Q: What does r2SCAN+rVV10 give for Ni2CoSe3 in P6_3/mcm?
A: The density is 7.27 g cm⁻³, the energy above the convex hull of competing phases is 47 meV/atom, the atomisation energy per atom is 4.12 eV atom⁻¹ and the total DOS at the Fermi energy is 0.36 per eV per atom.

Task: estimate the DFT (LDA) result for a 2D form of VSnS4 in P2/m (1-layer).
Answer: cleavage energy 0.36 J/m^2

Task: estimate the AMSET (r2SCAN's bands fitted to HSE06's, with spin-orbit coupling) result for InTiTaO6 in P2_1/c.
Answer: μh (AMSET, 300 K) 8 cm² V⁻¹ s⁻¹, Seebeck coefficient calculated with AMSET at 300 K and a hole concentration of 10¹⁹ cm⁻³ 516 μV/K, AMSET electrical conductivity at 300 K for a hole concentration of 10¹⁹ cm⁻³ 9 S/cm, AMSET-calculated p-type mobility at 300 K along the axis with the second-highest mobility 5 cm² V⁻¹ s⁻¹, μp from AMSET at 300 K and 10¹⁹ holes/cm³ 6 cm² V⁻¹ s⁻¹ and hole POP scattering rate at 300 K (undoped crystal) 42.5 per ps

Task: estimate the DFT (LDA) result for TaNb3P4 in C2.
Answer: computed band gap 0.00 eV

Task: estimate the PBE0@PBE result for InGaPAs in R3m (-1.5% biaxial strain in the (0001) plane).
Answer: computed minimum direct band gap 1.555 eV

Q: What does revPBE+D3(BJ) give for NaPSSe in R3m (remark: doubtful: it includes the strain energy of another functional's geometry)?
A: The formation energy is -0.50 eV atom⁻¹.

Task: estimate the DFT (r2SCAN) result for Ca3Pd in Cmcm.
Answer: density 2.97 g cm⁻³, energy above the convex hull of competing phases 7 meV/atom, atomisation energy per atom 3.00 eV atom⁻¹ and total DOS at the Fermi energy 0.54 per eV per atom

Task: estimate the r2SCAN+rVV10 result for Zr2CoIrBi2 in I-42d.
Answer: electron effective mass 1.38 m₀

Q: What does an optimally tuned hybrid (PBE-based, with a spin-orbit correction) give for tetragonal BiOBr in P4/nmm?
A: The offset of the lowest direct gap above the band gap, calculated with the optimally tuned hybrid is 0.24 eV.

Q: What does r2SCAN+D3 give for BaN2 in Pnma?
A: The plasma energy (minimum over polarisation directions) is 3.25 eV and the solar absorptivity of a planar surface is 30 %.

Task: estimate the r2SCAN, from the optical spectrum result for ThRu2SiC in Cmcm.
Answer: plasma frequency of the conduction electrons 3.07 eV

Q: What does r2SCAN+rVV10 with independent particles and HSE06's gap, where absorption reaches 1 per μm give for Bi3SbI2Br2 in Cm (gap: HSE06, wavelength: 589, thickness: 500) (remark: by direct transitions alone, 0.10 eV above the indirect gap)?
A: The E(α = 1 μm⁻¹) is 1.09 eV.

Q: What does PBE+D4 give for body-centered cubic K?
A: The average DOS within approximately ±0.2 eV of the Fermi level is 0.733 states/eV per atom and the average vF is 8.374 10⁵ m/s.

Task: estimate the PET-OMAD-S (machine-learned potential) result for SiC in P3m1 (-1% strain applied along the [1-100] axis).
Answer: directionally averaged lattice thermal conductivity κL at 300 K 309.5 W/mK, lattice thermal conductivity perpendicular to the c axis at 300 K 355.6 W/mK, lattice thermal conductivity parallel to c (300 K) 217.3 W/mK and directionally averaged lattice thermal conductivity at 300 K without isotope scattering 347.8 W/mK
In experiments on unstrained SiC (4H, P63mc), the thermal conductivity is 345 W/(m K) (single crystal, along c, 300 K, semi-insulating). In experiments on unstrained SiC (6H, P63mc), the thermal conductivity is 4.9 W/(cm K) (300 K) and the thermal conductivity is 490 W/(m K) (single crystal, in the basal plane, 300 K, high purity).

Task: estimate the DFT (r2SCAN) result for U2CoOs in P2_13.
Answer: density 18.10 g cm⁻³, atomisation energy per atom 6.06 eV atom⁻¹ and total DOS at the Fermi energy 0.92 per eV per atom

Task: estimate the r2SCAN+rVV10 result for SnO2 in C2/m.
Answer: density 6.61 g cm⁻³, energy above the convex hull of competing phases 75 meV/atom and atomisation energy per atom 4.93 eV atom⁻¹
In experiments on SnO2 (P42/mnm), the cohesive energy is 1381.1 kJ/mol (atomisation enthalpy at 298 K). In experiments on SnO2 (cassiterite, P42/mnm), the density is 6.95 g/cm³ (single crystal).